Compound  System  Theory  Electron mobility in the photodiode [cm2/V·s]  Photodiode hole mobility μh [cm2/V·s]
spinel cadmium aluminate  wavelength: 213, thickness: 1000, diameter: 30, bias: 2, gap: HSE06, bands: semilocal  AMSET (on r²SCAN's bands)  242.2  27.3